DFT results

HSE06 hybrid DFT run on K2Ca2I5Br in P1 finished: formation energy = -1.86 eV/atom